| crystal | symmetry | system | theory | upper cut-off frequency enclosing 50% of the integrated spectral thermal conductivity κ(ω) [cm^-1] | upper cut-off frequency enclosing 90% of the integrated spectral thermal conductivity κ(ω) [cm^-1] |
|---|---|---|---|---|---|
| Cu₂InGaTe₄ | I-4, no. 82 | 300 K | r²SCAN+rVV10 | 31 | 70 |